Simulation summary

crystal & symmetry & case & theory & theoretical lowest direct band-gap energy E_dir [eV] \\
\hline
CsYTe2 & R3m & on the lattice of CsBiTe2 & DFT-PBEsol & 1.859 \\
MgLiRbO2 & C2/m, No. 12 & - & DFT-HSE06 & 4.987 \\